First-principles data

Calculations on NaAsTeO5 in P-1 with r2SCAN shifted to the HSE06 gap yield a refractive index at 589 nm at 27° to the c axis of 1.81, a refractive index at 589 nm in a direction 46° from the a axis of 1.96 and a n(589 nm) at 21° from the b axis of 1.98.
Calculations on tetragonal Sc2ZrTiCo4 in P4/mmm, #123 (biaxially strained by +1.2% in the (100) plane) with DFT (PBEsol) yield a volume of 14.6 A^3/atom.